trigonal Ca1 Cd1 Se3 Zn1 (P3m1, No. 156) | r²SCAN | unit cell volume (Z = 1): 171.7 Å³ | volume per atom: 28.62 Å³
tetragonal Ag1 Ga2 Li1 S4 (I-42m, No. 121) | GGA-PBEsol | unit cell volume: 322.2 Å³ | number of formula units Z: 2
Yb3Ag2Al7 (R-3m) | r²SCAN | unit cell volume (hexagonal axes, 36 atoms): 697.0 Å³
monoclinic O6 Se2 Ti1 (P2₁/c, No. 14) | r²SCAN | unit cell volume: 253.8 Å³ | number of formula units Z: 2 | volume per atom: 14.10 Å³
orthorhombic Ca1 H4 Li2 (Cmcm, No. 63) | r²SCAN | unit cell volume: 288.1 Å³ | number of atoms in the cell: 28
hexagonal H9 K2 Re1 (P-62m, No. 189) | r2SCAN0 | unit cell volume: 430.2 Å³ | number of formula units Z: 3
triclinic Ru1 Ta2 Te4 (P-1, No. 2) | r2SCAN+rVV10 | unit cell volume (14 atoms): 367.5 Å³
cubic Au3 Li1 (Pm-3m, No. 221) | r²SCAN | unit cell volume: 65.16 Å³ | number of atoms in the cell: 4 | volume per atom: 16.29 Å³